First-principles data

* double perovskite Bi$_{2}$FeCrO$_{6}$: r²SCAN+U effective density of states in the valence band at 300 K 9.9e+19 cm^-3, energy offset ΔE to the next same-spin valence band 0.19 eV, E$_{VBM}$ − E$_{VBM}$(opposite spin) 0.67 eV
* magnesium manganese hafnium oxide (Mg$_{2}$MnHfO$_{6}$) [R3]: r²SCAN+U effective density of states in the valence band at 300 K 1.5e+20 cm^-3, energy offset ΔE to the next same-spin valence band 0.06 eV, E$_{VBM}$ − E$_{VBM}$(opposite spin) 0.17 eV
* KEu(SeO$_{3}$)$_{2}$ [C2/c]: DFT-r2SCAN effective density of states in the valence band at 300 K 3.9e+20 cm^-3, energy offset ΔE to the next same-spin valence band 0.00 eV, E$_{VBM}$ − E$_{VBM}$(opposite spin) 0.05 eV
* TlV$_{2}$(P$_{2}$O$_{7}$)$_{2}$ [P$\bar{1}$]: r²SCAN+U effective density of states in the valence band at 300 K 1.7e+20 cm^-3, energy offset ΔE to the next same-spin valence band 0.04 eV, E$_{VBM}$ − E$_{VBM}$(opposite spin) 1.14 eV
* potassium uranium titanium selenide (K$_{2}$UTiSe$_{4}$) [P2/m]: r²SCAN+rVV10 effective density of states in the valence band at 300 K 1.6e+20 cm^-3, energy offset ΔE to the next same-spin valence band 0.08 eV, E$_{VBM}$ − E$_{VBM}$(opposite spin) 1.59 eV
* CaFePoO$_{6}$ [P$\bar{3}$1c]: r²SCAN+U effective density of states in the valence band at 300 K 1.2e+20 cm^-3, energy offset ΔE to the next same-spin valence band 0.00 eV, E$_{VBM}$ − E$_{VBM}$(opposite spin) 0.64 eV
* sodium lithium manganese bromide (Na$_{2}$LiMnBr$_{6}$) [P1]: r²SCAN+U+rVV10 effective density of states in the valence band at 300 K 6.8e+19 cm^-3, energy offset ΔE to the next same-spin valence band 0.25 eV, E$_{VBM}$ − E$_{VBM}$(opposite spin) 0.33 eV
* thallium calcium vanadium chloride (TlCaVCl$_{6}$) [P312]: r²SCAN+U+rVV10 effective density of states in the valence band at 300 K 6.4e+19 cm^-3, energy offset ΔE to the next same-spin valence band 0.14 eV, E$_{VBM}$ − E$_{VBM}$(opposite spin) 0.29 eV
* rubidium manganese chloride (Rb$_{3}$MnCl$_{7}$) [P4/mbm]: r²SCAN+U+rVV10 effective density of states in the valence band at 300 K 1.6e+21 cm^-3, energy offset ΔE to the next same-spin valence band 0.00 eV, E$_{VBM}$ − E$_{VBM}$(opposite spin) 0.02 eV
* double perovskite Cs$_{2}$LiGdCl$_{6}$: r²SCAN+rVV10 effective density of states in the valence band at 300 K 5.7e+20 cm^-3, energy offset ΔE to the next same-spin valence band 0.00 eV, E$_{VBM}$ − E$_{VBM}$(opposite spin) 0.00 eV
* tetragonal CdUMoO₆ [P4₂nm, No. 102]: r²SCAN+U effective density of states in the valence band at 300 K 5e+19 cm^-3, energy offset ΔE to the next same-spin valence band 0.39 eV, E$_{VBM}$ − E$_{VBM}$(opposite spin) 1.81 eV
* VOF [C2]: r²SCAN+U effective density of states in the valence band at 300 K 4.6e+20 cm^-3, energy offset ΔE to the next same-spin valence band 0.10 eV, E$_{VBM}$ − E$_{VBM}$(opposite spin) 2.32 eV
* strontium silver chromium selenide (SrAgCrSe$_{3}$) [P2$_{1}$/m]: DFT-r2SCAN effective density of states in the valence band at 300 K 2.4e+19 cm^-3, energy offset ΔE to the next same-spin valence band 0.34 eV, E$_{VBM}$ − E$_{VBM}$(opposite spin) 0.05 eV
* Rb2NiPdCl6 [Fm-3m]: r²SCAN+U effective density of states in the valence band at 300 K 2.2e+20 cm^-3, energy offset ΔE to the next same-spin valence band 0.00 eV, E$_{VBM}$ − E$_{VBM}$(opposite spin) 0.42 eV
* Cu$_{2}$Fe$_{3}$V(PO$_{4}$)$_{6}$ [P1]: r²SCAN+U effective density of states in the valence band at 300 K 3.2e+20 cm^-3, energy offset ΔE to the next same-spin valence band 0.47 eV, E$_{VBM}$ − E$_{VBM}$(opposite spin) 0.36 eV
* NaPuWO$_{4}$(SO$_{4}$) [I$\bar{4}$]: DFT-r2SCAN effective density of states in the valence band at 300 K 2.1e+21 cm^-3, energy offset ΔE to the next same-spin valence band 0.20 eV, E$_{VBM}$ − E$_{VBM}$(opposite spin) 3.00 eV